Sc6MnGa2 in P-62m | DFT (r2SCAN) | mean-field ordering temperature 1100 K | Weiss temperature 1100 K | bandwidth of spin-wave excitations 278 meV
Cs2AgAsSe4 in P-1 | r2SCAN+rVV10 | ΔE_hull 4 meV/atom | E_coh per atom 3.06 eV/atom | density ρ 4.81 g/cm3
Fm-3m SrSe(100) on I-42m Zr3GeO8(001) | r2SCAN+rVV10 | work of interfacial separation 0.614 J m⁻² | minimum atom–atom distance between film and substrate 2.33 Å | potential step due to the interface dipole -0.650 eV
alpha-sodium vanadium trioxide, F-on-O substitution (F_O) (2-fold site), substitution level 1/24 | DFT (r2SCAN) | net spin magnetic moment per cell 1 μ_B | maximum local spin moment 0.692 μ_B
C6H10AuCl in P41 | r2SCAN+rVV10 | zz component of the Cl electric-field-gradient tensor in its principal axis system 17.2 ×10²¹ V/m² | EFG asymmetry parameter η at the Cl site 0.16 | magnitude of the Cl quadrupole coupling constant 34.0 MHz | maximum chlorine nuclear quadrupole resonance (NQR) frequency 17.1 MHz
ScZrNS in R3m | DFT (r2SCAN) | real relative permittivity (n² − k²) at 633 nm 0.80 | absorptive part ε_2 of the complex permittivity for 633 nm light 14
Nb2Ru6B (111) in Fm-3m, film 4.5 angstroms in thickness | hybrid DFT (HSE06) | calculated band gap 0.0 eV
Hf3RhAu2Al3 in P-62m | DFT (r2SCAN) | optical reflectivity R at 450 nm 46 % | optical reflectivity R at 550 nm 46 % | optical reflectivity R at 633 nm 51 % | optical reflectivity R at 650 nm 52 %
RbInCrCl6 in C2 | r2SCAN+U+rVV10 | Cr–Cl nearest-neighbor distance 2.40 Å | In–Cl nearest-neighbor distance 2.47 Å | Rb–Cl nearest-neighbor distance 3.23 Å
TbRu4P12 in Im-3, 99Ru Mössbauer spectrum | DFT (r2SCAN) | δ(Ru) relative to metallic Ru -0.19 mm/s | Ru quadrupole interaction eQV_zz 0.68 mm/s | zz component of the Ru electric-field-gradient tensor in its principal axis system 8.73 ×10²¹ V/m² | EFG asymmetry parameter η at the Ru site 0.00
TaVP in Pnma | DFT (r2SCAN) | bare conduction-electron plasma energy E_p 4.35 eV | unscreened plasma energy (minimum over polarisation directions) 4.02 eV | lowest volume plasmon energy E_p 22.14 eV | localised surface plasmon Q factor (−ε_1/ε_2) for 633 nm light 0.01 | total solar absorptance of an opaque surface 39 % | VLT (10 nm film) 21 %
Sc4RuCu2In in R-3m | DFT (r2SCAN) | magnitude of the Cu quadrupole coupling constant 3.49 MHz | maximum copper nuclear quadrupole resonance (NQR) frequency 1.75 MHz | zz component of the In electric-field-gradient tensor in its principal axis system -3.65 ×10²¹ V/m² | EFG asymmetry parameter η at the In site 0.00 | magnitude of the In quadrupole coupling constant 68.2 MHz | maximum indium nuclear quadrupole resonance (NQR) frequency 11.4 MHz